Calculated properties

| compound | space group | case | method | remark | result | measured |
|---|---|---|---|---|---|---|
| 2H-tungsten(IV) sulfide | - | point defect O_S, at the defect's most favorable μ limit | r2SCAN+rVV10 with HSE06 band edges | - | formation energy with Fermi level in mid gap 0.45 eV | - |
| β-BiFeO3 | Pnma | - | HSE06 | - | sizes of the largest moments within atomic spheres (Fe) 4.00 μB | BiFeO3 (R3c): ordered moment 3.75 μB (for Fe) |
| Sr3As4 (strontium arsenide) | Fdd2 | point defect Te_As, on the 16b lattice site at 0.09, 0.33, 0.48 | r2SCAN+rVV10 with HSE06 band edges | - | transition level above valence band (+1/0) 0.53 eV; transition level below conduction band (+1/0) 0.61 eV; transition level above valence band (0/-1) 0.80 eV; transition level below conduction band (0/-1) 0.34 eV | - |
| ordered In0.25Ga0.75Se0.875S0.125 | P3m1 | +1% biaxial strain parallel to (0001) | HSE06+D3(BJ) | - | lowest optical phonon at the zone centre (negative if imaginary) 14.13 cm⁻¹ | - |
| ordered Cs0.5K0.5SnSb | P3m1 | - | r2SCAN+rVV10 | - | mean Bader charge (Cs) 0.69 e; mean Bader charge (K) 0.76 e; mean Bader charge (Sn) -0.01 e; mean Bader charge (Sb) -0.72 e | - |
| NaNi4P3O12 | Pnnm | - | r2SCAN+U shifted to the HSE06 gap | - | refractive index at 589 nm (along a) 1.73; refractive index at 589 nm (along b) 1.71; refractive index at 589 nm (along c) 1.72 | - |
| Sn4SbTe3 | I4/mmm | - | r2SCAN+rVV10 | - | volume 30.6 Å³/atom | - |
| C2/m titanium monoxide (001) on P6_3mc gallium nitride (11-20) | - | - | r2SCAN+rVV10 | this method failed a lab check: work of separation | work of separation 2.53 J/m² | - |